{"formula": "orthorhombic SrMgCd2O4", "sg": "Pmn21, no. 31", "xc": "HSE06", "calculated direct band gap [eV]": 2.86, "calculated E_gap with SO coupling [eV]": 2.80}
{"formula": "monoclinic NaGaCr2O8", "sg": "C2/m, no. 12", "xc": "r2SCAN", "energy above the convex hull [meV atom⁻¹]": 0.0, "cohesion energy [eV/atom]": 4.73, "density [g/cc]": 3.43}